1. magnesium zirconium nitride MgZrN2 (I4_1/amd): a calculation of effective masses (r2SCAN on HSE06's structure, without spin-orbit coupling) energy separation between the CBM and the opposite-spin conduction band edge 0.00 eV, splitting between the lowest and next conduction bands at the conduction band minimum 2.23 eV, minimum splitting between the top two valence bands near the VBM 0.00 eV, hole effective mass in the lightest direction 0.48 mₑ, hole effective mass in the heaviest direction 1.03 mₑ, abs(Ev↑ − Ev↓) 0.00 eV